{"compound": "Li2Ca3PdPb3 intermetallic", "space_group": "No. 187", "method": "r2SCAN", "formation energy [eV per atom]": -0.6}